Computed values

When neutral V_Cd (next to 3 S and 1 Te) in monoclinic Cd4HgS3Te2 (Cm, No. 8) (simulation box of 30 atoms) is calculated with PBEsol+D3 (remark: doubtful), the net magnetic moment of the simulation cell (spin only) is 0.012 μB.
When neutral H_i in tetragonal Cs2KZrOF5 (I4mm, No. 107) (simulation box of 30 atoms) is calculated with SOGGA11, the net magnetic moment of the simulation cell (spin only) is 0.998 μB and the maximum site-projected spin moment is 0.649 μB.
We ran r²SCAN on Ti_Sc in perovskite YScO3 (1 of 8 replaced) and found that its net magnetic moment of the simulation cell (spin only) is 1 μB and its maximum site-projected spin moment is 0.701 μB.
When N_O (site 8 of 9) in monoclinic Pb3ZrTi2O9 (Pm, No. 6) (5.56% N substitution) is calculated with r²SCAN, the net magnetic moment of the simulation cell (spin only) is 1 μB and the maximum site-projected spin moment is 0.517 μB.
We ran r²SCAN on B_Ge in orthorhombic Ca2GeO4 (Fddd, No. 70) (1 of 4 replaced) and found that its net magnetic moment of the simulation cell (spin only) is 1 μB and its maximum site-projected spin moment is 0.194 μB.
When Sc substituting for Cd in rock-salt CdS (Fm-3m) (1 in 16) is calculated with PBEsol (remark: doubtful), the net magnetic moment of the simulation cell (spin only) is 0.467 μB and the maximum site-projected spin moment is 0.019 μB.
We ran r²SCAN on neutral Sn_Se (next to 3 Ca, 1 Mn and 2 Sn) in monoclinic Ca2MnSnSe4 (P2/m, No. 10) (simulation box of 32 atoms) (remark: doubtful: the run may have ended in a false, metastable or unconverged electronic or spin state) and found that its net magnetic moment of the simulation cell (spin only) is 22 μB.
When Fe_Sc in monoclinic ScNbO4 (C2/m, No. 12) (1 of 6 replaced) is calculated with r²SCAN, the net magnetic moment of the simulation cell (spin only) is 5 μB and the maximum site-projected spin moment is 4.004 μB.
We ran PBEsol on Li_Cu in melilite-type Sr2CuSi2O7 (1 of 4 replaced) and found that its net magnetic moment of the simulation cell (spin only) is 4 μB and its maximum site-projected spin moment is 0.738 μB.
We ran r2SCAN+rVV10 on Mn substituting for Cd (site 1 of 6) in Cd8S5SeTe2 (Pmm2) (1 in 16) and found that its net magnetic moment of the simulation cell (spin only) is 5 μB and its maximum site-projected spin moment is 4.373 μB.
We ran HSE12s on neutral V_O (site 2 of 2) in tetragonal SrYCr2O8 (I-4m2, No. 119) (simulation box of 36 atoms) and found that its net magnetic moment of the simulation cell (spin only) is 5 μB and its maximum site-projected spin moment is 1.589 μB.
We ran HSE06 on Al substituting for Mn in MnGa2Se4 (I-4) (1 in 5) (remark: doubtful: the run may have ended in a false, metastable or unconverged electronic or spin state) and found that its net magnetic moment of the simulation cell (spin only) is 19 μB.
When neutral V_Al in orthorhombic CsAlCl4 (Pnma, No. 62) (simulation box of 24 atoms) is calculated with PBEsol, the net magnetic moment of the simulation cell (spin only) is 1 μB and the maximum site-projected spin moment is 0.433 μB.
When Mg_Si in HP3-SiS2 (1 of 8 replaced) is calculated with r²SCAN, the net magnetic moment of the simulation cell (spin only) is 1.999 μB and the maximum site-projected spin moment is 0.210 μB.
We ran r2SCAN+D3(BJ) on neutral V_O (site 1 of 2) in rhombohedral RuAgBi2O6 (R3, No. 146) (simulation box of 30 atoms) and found that its net magnetic moment of the simulation cell (spin only) is 7 μB and its maximum site-projected spin moment is 1.594 μB.
When neutral Al_Sb in trigonal InAlAsSb (P3m1, No. 156) (simulation box of 36 atoms) is calculated with LDA (remark: doubtful), the net magnetic moment of the simulation cell (spin only) is 0.267 μB and the maximum site-projected spin moment is 0.031 μB.